According to DFT (r2SCAN), Y3TaPt12 (P4/mmm) has a crystal density of 17.24 g/cc, a formation energy ΔEcp relative to the most competing phases of 2 meV atom⁻¹, a cohesive energy per atom of 6.51 eV atom⁻¹ and a density of states at the Fermi level of 0.43 per eV per atom.
According to DFT (r2SCAN), C on O's site next to interstitial K in α-quartz SiO2 (P3221) (remark: C_O–K_i(+3) may not be converged; the host may rearrange around C_O–K_i(+3)) has an E_bind for (C_O–K_i)[3+] formed from C_O[2+] + K_i[+] (energy cost of separating the pair) of -1.09 eV.
At the HSEsol level, CsNbOBr4 (C2) shows a magnetic moment of 0.00 μB/atom.
According to DFT (r2SCAN), CsGdP4O12 (P21/c) (at 600 K) has a phonon thermal conductivity of 0.88 W/mK, a lattice thermal conductivity κ_pure of isotopically pure material of 0.89 W/mK, a phonon thermal conductivity for a grain size of 100 nm of 0.85 W/mK, a phonon thermal diffusivity of 0.35 mm²/s, a CV/V of 2.55 MJ/(m³ K) and a heat-capacity-weighted phonon–phonon linewidth in per cent of frequency of 4.0.
At the r2SCAN+rVV10 level, Ba4As2S (I-42d) shows a phonon cutoff frequency of 207 cm^-1, a maximum ωLO(Γ) of 207 cm^-1, a first moment of the normalized phonon density of states of 102 cm^-1, a Debye temperature from the mean phonon frequency of 195 K, a width of the largest phonon bandgap of 0 cm^-1 and an E_ZPE of 18.9 meV atom⁻¹.
At the r2SCAN+U level, Mg3FeSi2O8 (P2_1/c) shows an effective electron mass at 5° to the ab-plane normal of 10 m_0 and an electron m* at 5° relative to the a axis of 16 m_0.
At the r2SCAN+rVV10 level, K2SeS2 (Cmc2_1) shows an electron DOS effective mass of 1.1 m_0, a Nc at room temperature of 2.8e+19 cm^-3, an energy separation between the two lowest conduction bands of 0.81 eV, a mh* of 2.7 m_0, a m*_DOS,h of 4.1 m_0 and an effective density of states in the valence band at room temperature of 2.1e+20 cm^-3.
At the r2SCAN with HSE06's shift level, amorphous Zr66Hf18Mg16 oxide (remark: a learned potential made the glass) shows a calculated Tauc gap of 5.245 eV and a n (λ = 633 nm) of 2.101.
At the r2SCAN+rVV10 level, Cs2CeI4Br2 (C2/m) shows a calculated Eg of 0.93 eV.
At the DFT-PBEsol level, In2GeSTe2 (P3m1) (remark: without LO-TO splitting) shows a highest Γ-point phonon frequency of 174 cm^-1.
At the BEEF-vdW level, HfSnGe2O8 (I-4) shows a formation enthalpy of -2.09 eV atom⁻¹.
At the DFT (r2SCAN) level, CrSiAsO (Pmc2_1) (remark: without LO-TO splitting) shows a highest Γ-point phonon frequency of 884 cm^-1.
At the DFT (r2SCAN) level, KRhF6 (R-3) shows a shear modulus G of 10.9 GPa, a Young's modulus of 27.7 GPa, a Poisson's ratio of 0.27, a crystal density of 3.71 g/cc, a bulk modulus of 20.3 GPa and an elastic anisotropy index Aᵁ of 0.45.
At the Boltzmann equation in r2SCAN level, Mo2O3 (R-3c) shows a fraction of the phonon thermal conductivity carried by interband tunneling at room temperature (r2SCAN BTE) of 0.49 % and a r2SCAN Boltzmann-equation mean phonon linewidth relative to frequency at room temperature of 0.47 %.
According to HSE06+BSE, C8H16N2O8S2 (P-1) (-1.5% uniaxial strain along [001]) has a ground-state direct-exciton binding energy of 2.893 eV.
According to r2SCAN+U, Ba2ScWO6 (R-3m) has a magnetic moment of 0.00 μB/atom.